Task: estimate the r²SCAN result for CrPReRu (I-4) (without spin polarization).
Answer: mass density 12.13 g/cm^3, atomisation energy per atom 5.42 eV/atom and N(EF) 0.746 per eV per atom

Q: What does r²SCAN give for BSi3Ti2Zr3 (P6_3/mcm)?
A: The mass density is 5.33 g/cm^3, the atomisation energy per atom is 6.06 eV/atom and the N(EF) is 0.745 per eV per atom.

Q: What does GGA-PBE give for AlNiTa (F-43m)?
A: The mass density is 9.20 g/cm^3, the signed distance to the hull of all other phases (positive above) is 105 meV per atom and the atomisation energy per atom is 5.79 eV/atom.

Q: What does r²SCAN give for KRhRuSb2 (P4/nmm)?
A: The mass density is 6.36 g/cm^3, the atomisation energy per atom is 3.93 eV/atom and the N(EF) is 0.40 per eV per atom.

Q: What does r2SCAN+D4 give for BrSSb (Pmmn)?
A: The mass density is 4.47 g/cm^3.
Experiment gives BrSSb (Pnma) a density of 4.94 g/cm³ (298 K, X-ray).

Task: estimate the r²SCAN result for K3InAl4Te8 (Cc).
Answer: mass density 3.94 g/cm^3, signed distance to the hull of all other phases (positive above) 8 meV per atom and atomisation energy per atom 3.18 eV/atom

Task: estimate the r2SCAN+rVV10 result for GaMgSbTe (R3m).
Answer: mass density 5.18 g/cm^3, atomisation energy per atom 3.09 eV/atom and N(EF) 0.043 per eV per atom

Q: What does r²SCAN give for MgCuSn (F-43m)?
A: The mass density is 5.82 g/cm^3, the atomisation energy per atom is 3.14 eV/atom and the N(EF) is 0.326 per eV per atom.

Q: What does r²SCAN give for SrBi2O6 (P63/mcm)?
A: The mass density is 6.85 g/cm^3, the signed distance to the hull of all other phases (positive above) is 31 meV per atom and the atomisation energy per atom is 4.08 eV/atom.

Q: What does r²SCAN give for CFHgO3Rb (P-6)?
A: The mass density is 5.41 g/cm^3, the signed distance to the hull of all other phases (positive above) is -56 meV per atom and the atomisation energy per atom is 4.21 eV/atom.

Task: estimate the GGA-PBEsol result for CLa2Sc2Sn2 (I4/mmm).
Answer: mass density 5.94 g/cm^3 and N(EF) 0.16 per eV per atom

Task: estimate the r2SCAN+rVV10 result for LiNbO3-type NiO3Ti.
Answer: mass density 5.18 g/cm^3, signed distance to the hull of all other phases (positive above) -10 meV per atom and atomisation energy per atom 6.20 eV/atom
In experiments on NiO3Ti (hexagonal, R-3), the density is 5 g/cm³ (298 K).

Q: What does r²SCAN give for CdGe2O5 (P-1)?
A: The mass density is 6.24 g/cm^3, the signed distance to the hull of all other phases (positive above) is 7 meV per atom and the atomisation energy per atom is 4.58 eV/atom.

Task: estimate the r²SCAN result for Ca2Co2Si (C2/c).
Answer: mass density 4.02 g/cm^3, signed distance to the hull of all other phases (positive above) 184 meV per atom, atomisation energy per atom 3.80 eV/atom and N(EF) 0.35 per eV per atom

Task: estimate the r²SCAN result for In2Pt3Sr (P6mm).
Answer: mass density 11.80 g/cm^3, atomisation energy per atom 4.72 eV/atom and N(EF) 0.254 per eV per atom

Q: What does r²SCAN give for Ni2SiY (P6_3/mmc)?
A: The mass density is 6.18 g/cm^3, the signed distance to the hull of all other phases (positive above) is -4 meV per atom, the atomisation energy per atom is 5.24 eV/atom and the N(EF) is 0.59 per eV per atom.

Q: What does r²SCAN give for B4Ca (Pnma)?
A: The mass density is 2.81 g/cm^3, the signed distance to the hull of all other phases (positive above) is 79 meV per atom and the atomisation energy per atom is 5.76 eV/atom.

Task: estimate the GGA-PBEsol result for Fe2ScSi2 (Pbcm).
Answer: mass density 5.56 g/cm^3

Task: estimate the r²SCAN result for O7Sn3Tl2 (P-1).
Answer: mass density 6.98 g/cm^3, signed distance to the hull of all other phases (positive above) 63 meV per atom and atomisation energy per atom 4.34 eV/atom

Q: What does r²SCAN give for LiMgPdSb (F-43m)?
A: The mass density is 6.27 g/cm^3, the atomisation energy per atom is 3.09 eV/atom and the N(EF) is 0.097 per eV per atom.

Task: estimate the r²SCAN result for sulvanite Cu3NbS4.
Answer: mass density 4.14 g/cm^3, signed distance to the hull of all other phases (positive above) -70 meV per atom and atomisation energy per atom 4.46 eV/atom

Q: What does GGA-PBEsol give for AuLuSn (P6_3mc)?
A: The mass density is 12.31 g/cm^3, the mean nearest-neighbor separation is 2.813 Å, the cell parameter a is 4.597 Å, the c is 7.232 Å and the ⟨dNN⟩ (Lu site, 14-fold coordination) is 3.287 Å.

Q: What does r2SCAN+D4 give for LiCd2BrCl4 (P3m1)?
A: The mass density is 3.75 g/cm^3 and the signed distance to the hull of all other phases (positive above) is 36 meV per atom.

Q: What does r²SCAN give for BF4Na (P-4)?
A: The mass density is 2.54 g/cm^3, the signed distance to the hull of all other phases (positive above) is 35 meV per atom and the atomisation energy per atom is 4.94 eV/atom.
As measured, BF4Na (orthorhombic, Cmcm) has a density of 2.47 g/cm³.